Computed values

| Compound | Symmetry | Functional | Δn(ω→0) in the IPA | Index of refraction n(λ → ∞) at the independent-particle level |
|---|---|---|---|---|
| CaMnO3 | Pnma | r2SCAN with independent particles and HSE06's gap, at long wavelengths | 0.014 | 2.59 |